Calculated properties

Rb2Th2P3F (R-3m); r²SCAN; optical permittivity ε_opt 7.34; lowest zone-centre optical mode frequency 44 cm^-1; highest optical phonon frequency for q → 0 including the nonanalytic term 305 cm^-1; ω_min of the polar optical modes 78 cm^-1; static birefringence Δn(0) 1.70
RbKI2O4F4 (P2_1); r²SCAN; optical permittivity ε_opt 2.71